DFT results

PET-OMat-S (machine-learned potential) run on OsFeSb3As in Pm finished: unit cell volume (Z = 1) = 120.2 Å³
r2SCAN+U run on orthorhombic copper(II) tantalate in Pmmm, #47 finished: unit cell volume (36 atoms) = 425.9 Å³
r2SCAN run on tetragonal CuCaO2 in P4/mmm, #123 finished: unit cell volume = 46.56 Å³, number of formula units Z = 1
LDA run on Pb3CdSe4 in C2/m finished: unit cell volume = 422.1 Å³, number of atoms in the cell = 16
rev-vdW-DF2 run on monoclinic Sn3VSe8 in P2/m, #10 finished: unit cell volume = 294.5 Å³, number of atoms in the cell = 12
SCAN run on InGaBi2 in P3m1 finished: unit cell volume (4 atoms) = 139.6 Å³
r2SCAN run on rhombohedral CdMgSTe in R3m, #160 finished: unit cell volume (hexagonal axes) = 345.3 Å³, number of formula units Z = 3
r2SCAN run on tetragonal Al2Re in I4/mmm, #139 finished: unit cell volume = 86.28 Å³, number of atoms in the cell = 6
HSEsol run on orthorhombic ZnEr2BaO5 in Pnma, #62 finished: unit cell volume = 470.9 Å³, number of atoms in the cell = 36
PET-MAD-S 1.6 (machine-learned potential) run on monoclinic Al3GaIn2N6 in Cm, #8 finished: unit cell volume = 291.0 Å³, number of formula units Z = 2
r2SCAN run on monoclinic VCrAlO7 in P21, #4 finished: unit cell volume (Z = 2) = 287.0 Å³
r2SCAN run on orthorhombic MnBeF4 in Cmcm, #63 finished: unit cell volume (24 atoms) = 284.4 Å³
PET-MAD-S 1.6 (machine-learned potential) run on sulvanite-type copper tantalum sulfide finished: unit cell volume (8 atoms) = 166.0 Å³
r2SCAN+rVV10 run on tetragonal Ga5FeHf in P4/mmm, #123 finished: unit cell volume = 108.8 Å³, number of atoms in the cell = 7
r2SCAN+rVV10 run on orthorhombic BiBeHf in Cmcm, #63 finished: unit cell volume = 249.5 Å³, number of formula units Z = 4
EAM (force field) run on tetragonal Ta (tantalum) in I4/mmm, #139 finished: unit cell volume = 34.82 Å³, number of atoms in the cell = 2